First-principles data

[PET-MAD-S 1.6 (machine-learned potential)] RuCuAl [F-43m]: cell volume (Z = 4) = 178.0 Å³, volume per atom = 14.84 Å³
[PET-OMAD-S (machine-learned potential)] Ag1 In8 [I4/mmm]: unit-cell volume (Z = 2) = 437.0 Å³
[MACE-MPA-0 (machine-learned potential)] Sn1 Ta1 V1 [Imma]: unit cell volume = 212.9 Å³, number of atoms in the cell = 12, volume per atom = 17.74 Å³
[r²SCAN+U] Li4FeSbO6 [C2]: unit cell volume = 223.4 Å³, number of atoms in the cell = 24